First-principles data

When an interstitial oxygen atom in GeSiS₄ (#82) is calculated with DFT (r2SCAN), the V(host + one O atom) − V(host) is 19.2 Å^3 and the change in total magnetic moment of the cell on adding one O atom is 0.00 μB.